According to r²SCAN+rVV10 with HSE06 band edges, P-3m1 MgI2(0001) on Fm-3m HfO2(111) has a valence band offset E_v(MgI2) − E_v(HfO2) of 1.22 eV and a conduction band offset E_c(MgI2) − E_c(HfO2) of -0.0751 eV. According to r²SCAN+rVV10 with HSE06 band edges, P-4m2 InGaAs2(001) [zincblende (100)] on F-43m InP(100), fit 2 (remark: not checked against measurements) has a valence band offset E_v(InGaAs2) − E_v(InP) of 0.50 eV and a conduction band offset E_c(InGaAs2) − E_c(InP) of -0.32 eV. At the r²SCAN+rVV10 with HSE06 band edges level, cubic InAs(110) with an orthorhombic RuSb2(010) overlayer shows a valence band offset E_v(RuSb2) − E_v(InAs) of -0.18 eV and a conduction band offset E_c(RuSb2) − E_c(InAs) of 0.05 eV. At the r²SCAN+rVV10 with HSE06 band edges level, rhombohedral AgInO2(01-12) with a cubic RuSi(100) overlayer shows a valence band offset E_v(RuSi) − E_v(AgInO2) of 1.36 eV and a conduction band offset E_c(RuSi) − E_c(AgInO2) of 0.442 eV. According to r²SCAN+rVV10 with HSE06 band edges, tetragonal AgGaSe2(110) with a chalcopyrite MgGeP2(110) overlayer, lattice match 2 (remark: this method missed its lab check) has a valence band offset E_v(MgGeP2) − E_v(AgGaSe2) of -0.07 eV and a conduction band offset E_c(MgGeP2) − E_c(AgGaSe2) of 0.62 eV. According to r²SCAN+rVV10 with HSE06 band edges, rhombohedral KLaTe2(01-12) with a cubic Ge(100) overlayer has a valence band offset E_v(Ge) − E_v(KLaTe2) of 1.46 eV and a conduction band offset E_c(Ge) − E_c(KLaTe2) of 0.17 eV. At the r²SCAN+rVV10 with HSE06 band edges level, cubic Li2Te(111) with an orthorhombic Ca2Si(001) overlayer shows a valence band offset E_v(Ca2Si) − E_v(Li2Te) of 1.76 eV and a conduction band offset E_c(Ca2Si) − E_c(Li2Te) of -0.488 eV. According to r²SCAN+rVV10 with HSE06 band edges, I4/mmm Pr2O2Te(103) on R-3 Ba2BiSbO6(10-14) (remark: 4f levels left out) has a valence band offset E_v(Pr2O2Te) − E_v(Ba2BiSbO6) of 1.91 eV and a conduction band offset E_c(Pr2O2Te) − E_c(Ba2BiSbO6) of 1.45 eV.